* BiS4SbSc2 (space group C2, monoclinic): HSE06 unit cell volume (Z = 2) 386.5 Å³
* ditungsten boride (space group I4/mcm, tetragonal): HSE06 unit cell volume (12 atoms) 146.2 Å³
* AlHfPd2Sr (space group I-4m2, tetragonal): HSE06 unit cell volume 219.8 Å³, number of atoms in the cell 10
* Au5Ba (space group P6/mmm, hexagonal): PBE unit cell volume (6 atoms) 137.0 Å³, volume per atom 22.84 Å³
* Pd2AlGe (space group P21/m): r2SCAN unit cell volume 125.9 Å³, number of formula units Z 2
* Al3GaN4 (space group P3m1, trigonal): PET-OMat-S (machine-learned potential) unit cell volume 87.26 Å³, number of formula units Z 1
* C10H16O5 (space group P2_1, monoclinic): r2SCAN+rVV10 unit cell volume (62 atoms) 490.4 Å³
* Mo2O8U (space group Pban, orthorhombic): r2SCAN+U unit cell volume 610.7 Å³, number of atoms in the cell 44, volume per atom 13.88 Å³
* Cs2I9Tl7 (space group Fmmm, orthorhombic): PBE unit cell volume (Z = 4) 5548 Å³
* BaMn3O12P3 (space group Imma, orthorhombic): r2SCAN+U unit cell volume (76 atoms) 980.4 Å³, volume per atom 12.90 Å³
* Ag2GeMgSeTe3 (space group Cm, monoclinic): B3PW91 unit cell volume (16 atoms) 491.1 Å³
* CdZnO2 (space group Pmmm): MACE-MPA-0 (machine-learned potential) unit cell volume 142.8 Å³, number of formula units Z 3
* AlB3N6Sc2 (space group P3m1, trigonal): rev-vdW-DF2 unit cell volume (12 atoms) 127.3 Å³
* MoNi8 (space group I4/mmm, tetragonal): PBEsol unit cell volume 194.8 Å³, number of formula units Z 2, volume per atom 10.82 Å³
* HgMo4Pb (space group C2/m, monoclinic): vdW-DF-C09 unit cell volume (12 atoms) 208.1 Å³
* Er3Pt (space group Pnma, orthorhombic): r2SCAN unit cell volume 422.1 Å³, number of formula units Z 4
* Ag2CdTe4Ti (space group I-42m, tetragonal): PBEsol unit cell volume (16 atoms) 499.5 Å³, volume per atom 31.22 Å³
* cubic perovskite CsCaBr3 (space group Pm-3m): PET-OMAD-S (machine-learned potential) unit cell volume (Z = 1) 179.2 Å³, volume per atom 35.84 Å³
* Bi2CNb2 (space group R-3m, rhombohedral): r2SCAN+rVV10 unit cell volume (hexagonal axes) 312.6 Å³, number of formula units Z 3, volume per atom 20.84 Å³
* As2HfNi4 (space group P4_2/mnm, tetragonal): PET-OMat-S (machine-learned potential) unit cell volume (Z = 2) 185.8 Å³, volume per atom 13.27 Å³
* alpha-quartz silica: LDA unit cell volume (Z = 3) 110.4 Å³
* O41Te20 (space group P1, triclinic): r2SCAN unit cell volume 968.1 Å³, number of atoms in the cell 61, volume per atom 15.87 Å³
* Ag2PdSn (space group Pmmn, orthorhombic): LDA unit cell volume (8 atoms) 132.3 Å³, volume per atom 16.54 Å³
* As5Ga3In3P (space group R3, rhombohedral): MACE-MPA-0 (machine-learned potential) unit cell volume (hexagonal axes, Z = 3) 947.8 Å³